Computed values

| Crystal | Symmetry | Theory | Result |
|---|---|---|---|
| PbSnCuSe₃ | P2₁/m | PET-OMat-S (machine-learned potential) | cell volume 309.9 Å³; number of formula units Z 2 |
| TiV₂WN₂ | Imm2 | PET-OMAD-S (machine-learned potential) | conventional cell volume 135.4 Å³; number of atoms in the cell 12 |
| bunsenite (nickel oxide) | - | rev-vdW-DF2 | volume of the unit cell (Z = 4) 72.23 Å³ |
| Sr₂TiZrO₆ | P4/mcc | MACE-MPA-0 (machine-learned potential) | cell volume 266.7 Å³; number of formula units Z 2 |
| Sn₃SiGe₄ | Cm | r2SCAN | cell volume V 429.4 Å³; number of atoms in the cell 16 |
| Mg2ZrTiO6 | P4/mmm | rigid-ion Morse (force field) | cell volume V 126.7 Å³; number of formula units Z 1; volume per atom 12.67 Å³ |
| Ta₃B₂C | Cmmm | r2SCAN | unit cell volume (Z = 2) 136.7 Å³; volume per atom 11.39 Å³ |
| matlockite-type SrFCl | P4/nmm | PET-OMat-S (machine-learned potential) | unit-cell volume 122.7 Å³; number of atoms in the cell 6 |
| WMoO₆ | P4mm | PET-OMAD-S (machine-learned potential) | volume of the unit cell 111.6 Å³; number of formula units Z 1 |
| MgCd₂SeTe₂ | P3m1 | PBE | cell volume 198.7 Å³; number of formula units Z 1 |
| Cs₃Rh₄Zn₂As₆ | I4/mmm | r2SCAN+rVV10 | volume of the conventional unit cell 718.8 Å³; number of formula units Z 2; volume per atom 23.96 Å³ |
| CrPd₂Pt | P4/mmm | r2SCAN | unit cell volume 59.16 Å³; number of formula units Z 1; volume per atom 14.79 Å³ |
| Al₂Te₂BrI | Cm | r2SCAN+D3(BJ) | conventional cell volume 418.0 Å³; number of atoms in the cell 12; volume per atom 34.83 Å³ |
| La3Ni2O6 | I4/mmm | PET-MAD-S 1.6 (machine-learned potential) | unit-cell volume (22 atoms) 298.5 Å³ |
| ZrTi2O | Cmmm | r2SCAN | cell volume V 118.8 Å³; number of atoms in the cell 8; volume per atom 14.85 Å³ |
| Mo₄SiGe | I422 | SCAN | unit cell volume 177.0 Å³; number of formula units Z 2 |
| CTi2 | P-3m1 | r2SCAN+rVV10 | unit-cell volume 39.61 Å³; number of formula units Z 1; volume per atom 13.20 Å³ |
| Ca₅NiAl₄P₅ | P3m1 | PBE | volume of the conventional unit cell 331.2 Å³; number of atoms in the cell 15 |
| GdV | P1̄ | r2SCAN | cell volume (Z = 40) 1903 Å³ |
| MgCd₄S₅ | I4̄m2 | PET-OMAD-S (machine-learned potential) | unit cell volume 485.5 Å³; number of atoms in the cell 20; volume per atom 24.28 Å³ |
| ScAu4 | I4/m | MACE-MPA-0 (machine-learned potential) | unit cell volume 182.3 Å³; number of atoms in the cell 10 |
| Lu3ZrS4 | Pm-3m | PBEsol | volume of the conventional unit cell (Z = 1) 146.5 Å³; volume per atom 18.31 Å³ |
| MgZnTe₂ | P3m1 | LDA | cell volume V 120.3 Å³; number of formula units Z 1 |
| W2SSe3 | P-6m2 | GFN1-xTB (tight binding) | volume of the unit cell 219.9 Å³; number of formula units Z 2 |
| PtSnSe | P2₁3 | r2SCAN+rVV10 | unit cell volume (12 atoms) 249.1 Å³ |
| Ag₂LiSbTe₄ | I4̄2m | r2SCAN+SOC | unit cell volume (Z = 2) 534.6 Å³ |
| SnGeSe₂ | Pmc2₁ | LDA | unit cell volume 189.9 Å³; number of formula units Z 2 |
| ScPtNiSi₂ | I4mm | MACE-MPA-0 (machine-learned potential) | unit cell volume 152.3 Å³; number of atoms in the cell 10 |
| Na₂TaNbO₆ | P4/mmm | SevenNet-0 (machine-learned potential) | volume of the unit cell 127.6 Å³; number of formula units Z 1 |
| YbAl₂Sb₂ | P3̄m1 | PET-OMat-S (machine-learned potential) | conventional cell volume 126.9 Å³; number of formula units Z 1 |
| CsKTe | F4̄3m | HSE06 | unit cell volume 642.9 Å³; number of formula units Z 4 |
| In₃AlP₄ | Amm2 | PET-MAD-S 1.6 (machine-learned potential) | cell volume 389.4 Å³; number of formula units Z 2; volume per atom 24.34 Å³ |